- La3YO6 (space group Cm): DFT-HSE06 energy of mixing from Y2O3 and La2O3 in the C2/m structure 20.06 meV/atom